{"compound": "non-crystalline Si0.3636N0.1818O0.4545", "system": "O_N, site-to-site average", "method": "hybrid DFT (HSE06)", "remark": "this method missed its lab check in oxides; a learned potential made the glass; HSE06 spreads holes too much in silica; only 1 of 6 sites gave a value", "unrelaxed charge transition level from E_VBM, +1 → 0 in the +1 geometry [eV]": 5.45, "energy separation from the vertical +1 → 0 level up to the conduction band edge [eV]": 0.50, "unrelaxed charge transition level from E_VBM, -1 → 0 in the -1 geometry [eV]": 1.84, "energy separation from the vertical -1 → 0 level up to the conduction band edge [eV]": 3.76}
{"compound": "Hf8TaTlGa2C6Bi2", "space_group": "R-3m", "method": "r2SCAN+rVV10", "Wulff-shape surface energy Σγ_hkl A_hkl/ΣA_hkl [J/m²]": 0.79, "percentage area of the main crystallographic form in the equilibrium habit [%]": 72, "Wulff shape flatness": 4.81, "particle elongation (Gibbs–Wulff construction)": 1, "equilibrium morphology sphericity": 0.61, "nanoparticle formation energy (size 5 nm) [eV per atom]": -0.669}
{"compound": "LiAlSi2O6", "space_group": "C2/c", "system": "Li_Al, in the growth environment that most promotes this defect", "method": "r2SCAN with HSE06 band edges", "remark": "further charges may be stable", "defect formation energy of the 0 charge state for E_F at the valence band edge [eV]": 4.59, "defect formation energy of the -1 charge state for E_F at the valence band edge [eV]": 4.93, "defect formation energy of the -2 charge state for E_F at the valence band edge [eV]": 7.66}
{"compound": "Ga2TaSbO8", "space_group": "Cmmm", "system": "300 K", "method": "DFT (r2SCAN)", "κ_L [W/m·K]": 14, "k_L (no isotope scattering) [W/m·K]": 14, "lattice thermal conductivity κ_L for 100 nm grains [W/m·K]": 9.3, "phononic thermal diffusivity [mm²/s]": 5.0, "ρc_v [MJ/(m³ K)]": 2.82, "specific-heat-weighted anharmonic phonon linewidth in percent of frequency": 1.8}
{"compound": "Na2Y2NpSe6", "space_group": "C2/m", "method": "r2SCAN+rVV10", "E_above_hull [meV/atom]": 35, "cohesive energy E_c [eV per atom]": 4.78, "density [g/cm3]": 5.16, "energy of formation including the spin-orbit interaction [eV per atom]": -1.860}
{"compound": "CaFeB4", "space_group": "Pbam", "system": "double counting: fixed, bands: r2scan, kelvin: 600, wavelength: 5000", "method": "r2SCAN+DMFT at 600 K with a fixed double counting", "band gap in the paramagnetic state (DMFT optics) [eV]": 0.0, "DMFT reflectance at 5000 nm [%]": 74, "α(5000 nm) from DMFT [per μm]": 16.6, "∫σ_DMFT(ω)dω/∫σ_band(ω)dω for ħω below 0.5 eV [%]": 81, "solar absorptance α_s of a planar surface (DMFT) [%]": 54, "DMFT luminous transmittance of a 10 nm thick metallic film [%]": 28}
{"compound": "In3AlS6", "space_group": "Cm", "system": "+1.2% shear strain between [100] and [010]", "method": "rVV10", "remark": "doubtful: the cells may differ in a second way, such as a distortion that only some of them made, so their differences needn't come from the stated change", "lowest optical-branch frequency at the BZ center (negative for an imaginary mode) [cm^-1]": 19.29}
{"compound": "K3HgZn2F9", "space_group": "P-3m1", "method": "DFT (r2SCAN)", "m_e* (∥ ab) [m_0]": 0.52, "electron effective mass along c [m_0]": 0.59}
{"compound": "Ga5AlP4As2", "space_group": "P3m1", "method": "MACE-MPA-0 (machine-learned potential)", "average volume per atom [Å3/atom]": 21.7}
{"compound": "RaGa2As2O7", "space_group": "R32", "method": "DFT (r2SCAN)", "formation energy [eV per atom]": -2.00}
{"compound": "Ag3In", "space_group": "C2/m", "method": "DFT (r2SCAN)", "ε_1 at 633 nm": -18, "imaginary dielectric function ε_2(633 nm)": 14}
{"compound": "CaThSi2O7", "space_group": "C2", "method": "DFT (r2SCAN)", "m*_h,b [m_0]": 3.3, "hole effective mass at 8° from the c* axis [m_0]": 4.8, "hole eff. mass (8° from a) [m_0]": 5.9}
{"compound": "Mg5WIr6", "space_group": "Immm", "method": "DFT (r2SCAN)", "absorption cross section per unit volume of a small sphere in water from 400 to 700 nm [μm²/μm³]": 12, "absorption cross section per unit volume of a small sphere in water from 700 to 1350 nm [μm²/μm³]": 5.3}
{"compound": "ZrGeSb", "space_group": "P4/nmm", "method": "DFT (r2SCAN)", "temperature derivative of thermal pressure in the a direction at 300 K [MPa/K]": 3.5, "b-axis thermal pressure coefficient at 300 K [MPa/K]": 3.5, "thermal pressure coefficient along the c axis at 300 K [MPa/K]": 2.8}
{"compound": "SnPb4Se4Te", "space_group": "R3m", "method": "r2SCAN+rVV10", "density [g/cm3]": 7.834, "avg. NN distance r_NN [angstrom]": 3.067, "cell length a [angstrom]": 4.370, "avg. NN distance at the Pb site (6 neighbors) [angstrom]": 3.094}
{"compound": "Ta2CoIrGe2", "space_group": "Pmc2_1", "method": "DFT (PBEsol)", "remark": "doubtful: the average over energy may be far from the value at the Fermi level itself, and can even change the other way", "density of states N(E) averaged over approximately E_F ± 0.4 eV [states/eV per atom]": 0.449}
{"compound": "BaCr2O4", "space_group": "Pmmn", "method": "r2SCAN+U", "calculated E_g^dir [eV]": 2.87}
{"compound": "Ti2C", "space_group": "P4_2/mnm", "method": "MVS", "calculated VBM–CBM gap [eV]": 0.00}
{"compound": "Li11Sr4Ca4CuP4N16", "space_group": "P1", "method": "r2SCAN+U ΔSCF, scaled to measurement", "estimated E_abs (Ce³⁺, lowest 4f→5d) [eV]": 1.68}
{"compound": "ZrMoSe4", "space_group": "Cm", "system": "2D sheet, thickness of 2 layers", "method": "r2SCAN+D3(BJ)", "cleavage energy [J/m²]": 0.44}
{"compound": "Fe6NiPtN2", "space_group": "P4/mmm", "system": "P4/mmm order with 67% unlike pairs", "method": "SevenNet-l3i5 (machine-learned potential)", "ΔE relative to the Fm-3m configuration [meV/atom]": -6.287}
{"compound": "CdPSe2S", "space_group": "C2/m", "method": "hybrid DFT (HSE06)", "calculated energy band gap of an isolated layer [eV]": 2.60}
{"compound": "CuPtF6", "space_group": "P-1", "method": "DFT (r2SCAN)", "maximum phonon wavenumber [cm^-1]": 632, "frequency of the highest longitudinal optical (LO) mode at the Γ point [cm^-1]": 632, "average phonon frequency ⟨ω⟩ [cm^-1]": 299, "Debye temperature from the mean phonon frequency [K]": 574, "largest gap in the phonon spectrum [cm^-1]": 90, "E_ZPE [meV/atom]": 55.6}
{"compound": "KTaN2", "space_group": "Fd-3m", "method": "TASK", "absorption edge at α = 10 μm⁻¹ [eV]": 3.217, "reflectivity R(λ = 589 nm) [%]": 14.90, "refractive index at 589 nm": 2.257, "optical extinction coefficient at a wavelength of 589 nm": 0.000, "refractive index at 193 nm": 1.474, "optical extinction coefficient at a wavelength of 193 nm": 0.514}